Computed values

With HSE06, we obtain for Nb6 Ni1 S14 [R3, No. 146] a calculated VBM–CBM gap of 0.2 eV.

With r2SCANh, we obtain for SrAg7FeV7F48 [C2/m] a calculated VBM–CBM gap of 1.2 eV.

With r2SCAN+rVV10, we obtain for As2 Ni1 W1 [P63/mmc, No. 194] a calculated VBM–CBM gap of 0.0 eV.

Calculations on In1 Na1 O8 Pd6 [Pm-3, No. 200] with r2SCAN yield a calculated VBM–CBM gap of 0.0 eV.

Calculations on Ag1 Cu1 Mg6 [I4/mmm, No. 139] with r2SCAN yield a calculated VBM–CBM gap of 0.0 eV.

Calculations on LiMoBr6 [C2/m] with HSE06 yield a calculated VBM–CBM gap of 1.1 eV.

Calculations on Cs1 O12 Sb3 Zn4 [R3, No. 146] with HSE06 yield a calculated VBM–CBM gap of 3.5 eV.

With r2SCAN, we obtain for LiAgFeNbO5 [C2] a calculated VBM–CBM gap of 1.5 eV.